When CaFe2O4-type CaCo$_{2}$O$_{4}$ is calculated with r²SCAN, the ρ is 5.66 g/cm³, the formation energy with respect to competing phases is 33 meV per atom and the E$_{coh}$ is 5.16 eV atom⁻¹.

We ran r²SCAN on Fe1 Mo4 Zr9 (P6$_{3}$/mmc, No. 194) and found that its ρ is 7.42 g/cm³, its formation energy with respect to competing phases is 38 meV per atom, its E$_{coh}$ is 5.64 eV atom⁻¹ and its N(E$_{F}$) is 0.94 per eV per atom.

When a-Ni$_{0.7}$Mg$_{0.22}$Si$_{0.08}$ is calculated with r²SCAN (remark: a learned potential made the glass), the mass density is 6.621 g/cm³, the mean coordination number ⟨r⟩ is 12.2, the mean bond distance is 2.575 Å and the formation energy per atom (E$_{form}$) is -0.0996 eV atom⁻¹.

When Cs1 F6 Fe2 (C2/m, No. 12) is calculated with r²SCAN+U, the ρ is 4.12 g/cm³.

We ran r²SCAN on Cu7Tl (Fm-3m) and found that its ρ is 10.37 g/cm³, its average distance from each atom to its closest neighbor is 2.639 Å, its unit cell dimension a is 7.463 Å and its average nearest-neighbor distance at the 12-coordinate Tl site is 2.639 Å.

When N4 W1 Zr2 (C2/m, No. 12) is calculated with r²SCAN, the ρ is 8.06 g/cm³, the E$_{coh}$ is 6.82 eV atom⁻¹ and the N(E$_{F}$) is 0.169 per eV per atom.

When Ba3P2O2Se6 (P-3m1) is calculated with r²SCAN, the ρ is 4.444 g/cm³, the average distance from each atom to its closest neighbor is 2.138 Å, the unit cell dimension a is 7.276 Å, the cell parameter along the c axis is 7.984 Å and the average first-shell bond length around the Se site is 2.212 Å.

When Se2 Sr1 (P6$_{3}$/mmc, No. 194) is calculated with optB86b-vdW, the ρ is 3.88 g/cm³ and the formation energy with respect to competing phases is 242 meV per atom.